We ran r²SCAN on orthorhombic Ba5(BO3)3Br (space group No. 20) and found that its largest Pockels coefficient is 0.07 pm/V, its largest n3r is 0.41 pm/V and its largest n3r over the permittivity along the field is 0.03 pm/V.
We ran r²SCAN+rVV10 on triclinic (C10H6)(C8H4N2) (space group No. 2) and found that its bulk over shear modulus is 2.40, its longitudinal sound speed is 3.93 km/s, its transverse sound speed is 2.04 km/s, its mean sound speed is 2.28 km/s, its Debye temperature is 308 K and its minimum lattice thermal conductivity is 0.92 W/(m K).